Computed values

Sn2Co4NbZr [No. 123] | r2SCAN+rVV10 | net magnetic moment 5.00 μB per formula unit
Cd2Ti3B4 [No. 164] | r2SCAN | net magnetic moment 0.00 μB per formula unit